Computed values

At the r²SCAN+rVV10 level, GaSbSe (Cm) shows a volume of the conventional unit cell (12 atoms) of 352.6 Å³.
According to DFT-r2SCAN, Fe5Al6 (Immm) has a conventional cell volume (22 atoms) of 291.9 Å³.
At the r²SCAN+U level, BiFeO4 (Pmc21) shows a cell volume V (Z = 2) of 158.2 Å³.
At the rVV10 level, Ta2TiSnS8 (P-1) shows a cell volume (Z = 1) of 258.5 Å³.